First-principles data

IrPtRu2Ni4Si4 (space group I4mm, tetragonal) / PBEsol / volume of the conventional unit cell (Z = 2): 291.6 Å³ / volume per atom: 12.15 Å³
VWO5 (space group Amm2, orthorhombic) / MACE-MPA-0 (machine-learned potential) / unit-cell volume: 187.0 Å³ / number of atoms in the cell: 14